Task: estimate the r2SCAN result for La2Pt4AgZn3 (P-4m2, No. 115).
Answer: wavelength (dip in reflectance) 500 nm and reflectance (dip in reflectance) 43 %

Task: estimate the r2SCAN result for NbGa2Al (I-4m2, No. 119).
Answer: resistivity times mean free path along worst axis 66.0 ×10⁻¹⁶ Ω m²

Q: What does r2SCAN give for the (11-1) surface of CaCu3Mn2Ru2O12 (C2/m)?
A: The surface energy is 1.4 J/m2.

Task: estimate the r2SCAN result for PbInGaF6 (P312, No. 149).
Answer: hole mass (in the ab plane) 2.1 m_e and hole mass (along c) 1.9 m_e

Q: What does r2SCAN give for LaY2S4 (Cmcm, No. 63)?
A: The unscreened plasma energy of free electrons is 2.41 eV, the least unscreened plasma energy over polarisations is 1.38 eV, the lowest plasmon is 17.63 eV, the sunlight absorbed by an opaque piece is 74 %, the daylight through a 10 nm film is 88 % and the width of hyperbolic range is 0.27 eV.

Q: What does r2SCAN+rVV10 give for Hg·NH3 (Aem2, No. 39)?
A: The mean Bader basin volume (Hg) is 29.8 Å³, the mean Bader basin volume (N) is 16.8 Å³ and the mean Bader basin volume (H) is 3.5 Å³.

Q: What does HSE06 give for MgV3O(PO4)3 (P21/m, No. 11)?
A: The calculated least direct gap is 2.47 eV.

Q: What does r2SCAN give for a (010)-oriented Eu2SiN3 surface (Cmce, No. 64) (Eu-terminated, with N beneath)?
A: The surface energy is 1.0 J/m2.